Simulation summary

At the BLYP level, Hf2Zn3Ga (Pmm2, orthorhombic) shows a V/N of 17 Å³ per atom.